First-principles data

At the DFT (r2SCAN) level, MoAl (Cm, #8) (using the VAl cell parameters) shows a N(E) within ~0.2 eV of E_F of 0.624 states/eV per atom, a direction-averaged Drude plasma frequency of 3.088 eV and a ⟨ρλ⟩ (orientational average) of 16.11 10⁻¹⁶ Ω m².
According to MS-B86bl, MgAu2CoC (P4/mmm) (on the lattice of MgRh2CoC) has a N(E) within ~0.2 eV of E_F of 0.441 states/eV per atom, a spin polarization P close to the Fermi level of -61.73 % and a maximum spin magnetic moment on a single atom of 1.243 μB.
At the WC level, tantalum digermanide (I4/mmm, #139) shows a N(E) within ~0.2 eV of E_F of 0.279 states/eV per atom and an average band velocity magnitude at E_F of 7.802 10⁵ m/s.
According to DFT-PBEsol, LaAgO₃ (R3̄c, #167) has a N(E) within ~0.2 eV of E_F of 0.193 states/eV per atom.